1. SrMn3O(PO4)3 (P2_1/m, No. 11): r²SCAN+U modulus of rigidity (G) 43.4 GPa, Young modulus 111 GPa, lateral contraction ratio ν 0.28, mass density 3.83 g/cc, bulk modulus under hydrostatic loading 72.8 GPa, Ranganathan–Ostoja-Starzewski anisotropy index 1.8